We ran phonons alone in r2SCAN, at 300 K on TbNiGe in Pnma and found that its mean free path of conduction electrons at room temperature with the r2SCAN meta-GGA is 4.1 nm.